When Cs2CaSnCl6 in Fm-3m is calculated with r2SCAN+rVV10, the ΔE_hull is 30 meV atom⁻¹, the cohesive energy per atom is 3.69 eV atom⁻¹, the crystal density is 3.25 g/cm3 and the ΔEf with SOC is -2.174 eV atom⁻¹.